Calculated properties

Calculations on Bi3SbO2Te4 in Cm with DFT (PBEsol) yield a unit-cell volume of 559.6 Å³ and a number of atoms in the cell of 20.

Calculations on Pb₄(BO₃)₂(SO₄) in P2₁/c with LAK yield a conventional cell volume (68 atoms) of 1034 Å³.

With DFT (r2SCAN), we obtain for Tl₂Ca₂HfTa₂O₁₀ in P2₁/c a volume of the unit cell (Z = 2) of 494.0 Å³.

With DFT (PBEsol), we obtain for anatase-type zirconium dioxide a unit cell volume of 170.3 Å³ and a number of atoms in the cell of 12.

With PBE+U, we obtain for Co4SiO7 in P63 a conventional cell volume of 247.9 Å³ and a number of atoms in the cell of 24.

With r2SCAN+U, we obtain for Sr₅Fe₃W₂O₁₅ in I4/m a unit cell volume of 1239 Å³ and a number of atoms in the cell of 100.

Calculations on Fe₂RhCo in P4/mmm with vdW-DF-C09 yield a cell volume V of 48.17 Å³, a number of formula units Z of 1 and a volume per atom of 12.04 Å³.

Calculations on SrLiSn in P6₃/mmc with MACE-MPA-0 (machine-learned potential) yield a unit-cell volume of 347.5 Å³, a number of formula units Z of 4 and a volume per atom of 28.95 Å³.

With MACE-MPA-0 (machine-learned potential), we obtain for Sc₂O₃ (scandia) in Pna2₁ a unit cell volume of 505.2 Å³, a number of atoms in the cell of 40 and a volume per atom of 12.63 Å³.

Calculations on LiScZrCoCu₂Al₃ in Pm with DFT (r2SCAN) yield a volume of the conventional unit cell of 141.4 Å³ and a number of formula units Z of 1.

Calculations on Ga2AlAsSb2 in P3m1 with DFT (PBEsol) yield a unit cell volume (Z = 1) of 160.7 Å³.

With DFT (PBEsol), we obtain for Sr3Mn2NiO9 in P-3m1 a cell volume V (15 atoms) of 161.9 Å³.